{"formula": "B12 Cl1 Cs3 H12", "sg": "R-3m", "xc": "DFT-r2SCAN", "mean electron mass [m_e]": 0.44}
{"formula": "AlN (aluminium nitride)", "sg": "F-43m", "case": "(110)-oriented surface, terminated by AlN over AlN, from the bulk band edges", "xc": "DFT-HSE06", "surface ionization energy [eV]": 6.88, "measured": "AlN (P63mc): surface ionisation energy 9.5 eV (air-exposed epitaxial film, unchanged after sputter and anneal, synchrotron ARUPS)"}
{"formula": "Co2 Fe8 Ga1 (40-1)", "sg": "C2/m", "xc": "DFT-r2SCAN", "surface energy [J/m2]": 2.46}
{"formula": "Ag1 Cu1 F6 Fe1", "sg": "C2/c", "xc": "r²SCAN+U", "mean Bader charge (Ag) [e]": 0.86, "mean Bader charge (Cu) [e]": 1.45, "mean Bader charge (Fe) [e]": 2.12, "mean Bader charge (F) [e]": -0.74}
{"formula": "Ag2 Cl6 Zr1", "sg": "R-3", "case": "(0001)-plane biaxial strain: +2%", "xc": "r²SCAN+D3(BJ)", "lowest optical phonon at the zone centre (negative if imaginary) [cm⁻¹]": 28.43}
{"formula": "Al2SbP", "sg": "P-4m2", "xc": "HSE06 with spin–orbit coupling", "undoped Seebeck coefficient (a, 600 K) [μV/K]": -69, "undoped Seebeck coefficient (a, 900 K) [μV/K]": -37, "undoped Seebeck coefficient (c, 600 K) [μV/K]": -455, "undoped Seebeck coefficient (c, 900 K) [μV/K]": -331}
{"formula": "C₁₄H₁₃NO₅", "sg": "P-1", "xc": "r²SCAN+rVV10", "energy above hull [meV/atom]": 333, "cohesive energy [eV/atom]": 4.97, "density [g/cm³]": 1.53}
{"formula": "cubic InP(100) deposited on chalcopyrite CuAlTe₂(001), lattice match 2", "xc": "r²SCAN+rVV10", "remark": "not checked against measurements", "valence offset (film less substrate) [eV]": -0.97, "conduction offset (film less substrate) [eV]": -1.48}
{"formula": "In3Al2BiSb4", "sg": "R3m", "case": "(11-20) surface", "xc": "r²SCAN+rVV10", "surface ionization energy [eV]": 4.87}
{"formula": "Ba6Mo3O14", "sg": "P3", "xc": "r²SCANh", "largest atomic moment [μB]": 1.03, "magnetisation [T]": 0.00, "lead of parallel spins over the best other order [meV per magnetic atom]": -8}
{"formula": "Ag₃Sn–SiGe(110) interface", "xc": "DFT-r2SCAN", "interface energy [J/m²]": 0.81}
{"formula": "Al1 Ir4 Si3 Sr2", "sg": "P-4m2", "xc": "DFT-r2SCAN", "nearest neighbours (Ir–Si) [Å]": 2.42, "nearest neighbours (Ir–Al) [Å]": 2.48, "nearest neighbours (Sr–Ir) [Å]": 3.19}